tetragonal MgScHf (I4mm, No. 107) was studied in r2SCAN meta-GGA, where its cell volume (6 atoms) equals 137.2 Å³ and its volume per atom equals 22.87 Å³.
tetragonal InSn2Br5 (I4/mcm, No. 140) was studied in r2SCAN+rVV10, where its volume of the unit cell (32 atoms) equals 974.4 Å³ and its volume per atom equals 30.45 Å³.
Within r2SCAN+U, rhombohedral CoGa(BO3)2 (R-3, No. 148) is found to have a unit cell volume (hexagonal axes, 30 atoms) of 246.3 Å³.
Within r2SCAN meta-GGA, Lu2BN2 (Cmcm) is found to have a conventional cell volume (20 atoms) of 237.4 Å³.
Within DFT-LDA, B2 ZnAu is found to have a unit cell volume (2 atoms) of 29.57 Å³ and a volume per atom of 14.78 Å³.
Within rev-vdW-DF2, trigonal GeSc3SbSe7 (P3m1, No. 156) is found to have a cell volume V (12 atoms) of 299.5 Å³.
NbAu2Co (P4/mmm) was studied in DFT (PBEsol), where its cell volume (Z = 1) equals 61.68 Å³.
Sn2GeSiO8 (Cmmm) was studied in r2SCAN meta-GGA, where its volume of the unit cell equals 246.9 Å³ and its number of formula units Z equals 2.
Within r2SCAN meta-GGA, monoclinic CuSc2O4 (P21/m, No. 11) is found to have a unit cell volume of 165.5 Å³ and a number of atoms in the cell of 14.
Within DFT (PBEsol), monoclinic BaSeP2O8 (C2/m, No. 12) is found to have a cell volume V of 331.0 Å³ and a number of atoms in the cell of 24.
Within r2SCAN+D3(BJ), double perovskite MgLa2GeO6 is found to have a cell volume V (hexagonal axes) of 348.2 Å³ and a number of atoms in the cell of 30.
Within MACE-MPA-0 (machine-learned potential), monoclinic MnFe3Co (Cm, No. 8) is found to have a unit-cell volume (10 atoms) of 115.6 Å³.